Calculated properties

* Nb4V2Si5 (101) surface (Ibam): DFT (r2SCAN) work function 4.14 eV